First-principles data

- MgPuBr6 [P-31m]: r2SCAN+rVV10 unit cell volume (Z = 1) 261.1 Å³
- La2Ag4ZnIn3 [Amm2]: r2SCAN+SOC unit cell volume (20 atoms) 473.5 Å³, volume per atom 23.68 Å³
- TiCl3 [P31]: r2SCAN+U+rVV10 unit-cell volume 581.5 Å³, number of atoms in the cell 24
- La3YPtCu3 [Pmm2]: MACE-MPA-0 (machine-learned potential) cell volume 197.2 Å³, number of formula units Z 1
- NbSiC2 [P63mc]: PET-MAD-S 1.6 (machine-learned potential) conventional cell volume 98.37 Å³, number of formula units Z 2
- Yb2AsI [P63/mmc]: DFT-r2SCAN cell volume V 232.6 Å³, number of atoms in the cell 8
- CsAuSb [C2/m]: DFT-r2SCAN volume of the unit cell (Z = 4) 434.3 Å³
- GaAl3N3As [Cm]: DFT (LDA) unit-cell volume (16 atoms) 208.0 Å³
- La2CCl [R-3m]: HSE03+SOC volume of the unit cell (hexagonal axes) 283.0 Å³, number of atoms in the cell 12
- Pb2NiCl6 [P21/c]: r2SCAN+U+rVV10 unit cell volume (Z = 2) 433.6 Å³
- HgSiBi2 [P3m1]: DFT-PBEsol unit cell volume 135.6 Å³, number of formula units Z 1, volume per atom 33.90 Å³
- Cu2NiTe4 [Imma]: DFT-r2SCAN cell volume 651.3 Å³, number of atoms in the cell 28
- SrCa2Bi2 [P-3m1]: DFT-r2SCAN cell volume V (5 atoms) 191.1 Å³, volume per atom 38.23 Å³
- GeSc2S4 [I-4m2]: DFT-PBE unit cell volume (14 atoms) 291.8 Å³
- ScYSi2O7 [C2]: DFT-PBE unit cell volume 273.2 Å³, number of formula units Z 2
- AlB2-type VB2: DFT-PBE unit cell volume 23.73 Å³, number of atoms in the cell 3
- MgGaCH [P4/mmm]: SevenNet-l3i5 (machine-learned potential) volume of the conventional unit cell 42.56 Å³, number of formula units Z 1
- SnO2 [I4/m]: DFT-r2SCAN cell volume (24 atoms) 362.2 Å³
- Li4MoO5 [P-1]: r2SCAN+U cell volume (20 atoms) 175.8 Å³
- NbAs [I41md]: MS2 volume of the unit cell 139.0 Å³, number of formula units Z 4
- Li3CrV2O6 [C2/m]: r2SCAN+U volume of the unit cell (Z = 2) 213.1 Å³
- Ni2PtCu [I4/mmm]: DFT-r2SCAN cell volume V 96.48 Å³, number of atoms in the cell 8, volume per atom 12.06 Å³
- AlO [Immm]: DFT (LDA) volume of the conventional unit cell (8 atoms) 96.90 Å³
- InAl11O17 [P63/mmc]: DFT-r2SCAN unit cell volume (Z = 2) 618.9 Å³, volume per atom 10.67 Å³